Computed values

We ran r2SCAN+rVV10 shifted to the HSE06 gap on Li2Ba3Cd2As4 in P-3m1 and found that its calculated absorption onset relative to the band gap is 0.35 eV, its lowest photon energy with direct absorption coefficient α_dir ≥ 10 μm⁻¹ is 2.13 eV, its α at 589 nm (direct transitions only) is 9.7 per μm and its maximum theoretical PV efficiency for a 0.5-micrometer-thick absorber (direct absorption only) is 24.3 %.
When Lu5Se4S in I4/mmm is calculated with r2SCAN, the ΔE_f is -1.84 eV/atom.